Crystal; Space group; Functional; Rb 4p orbital occupancy per atom; Band center ε_4p − E_VBM of occupied Rb states [eV]; K 3p orbital occupancy per atom; Band center ε_3p − E_VBM of occupied K states [eV]; In 5s orbital occupancy per atom; Band center ε_5s − E_VBM of occupied In states [eV]
tetragonal ordered Rb0.5K0.5InTe2; I422; r2SCAN+rVV10; 6.0; -10.87; 6.0; -13.89; 1.1; -5.37